Calculated properties

compound & space group & functional & result \\
\hline
Na$_{4}$CuNiS$_{4}$ & #2 & r2SCAN & volume of the conventional unit cell (20 atoms) 397.6 Å³ \\
NiGaO$_{2}$ & #11 & r2SCAN & volume of the conventional unit cell 86.48 Å³; number of atoms in the cell 8 \\